C20H18O2N4 (P-1) by G0W0 with the Bethe-Salpeter equation (from r²SCAN) => lowest direct exciton energy (G0W0+BSE) 1.96 eV, calculated E$_b$ of the optical-gap exciton 0.41 eV, binding energy of the lowest-lying singlet exciton with one-shot GW energies 0.41 eV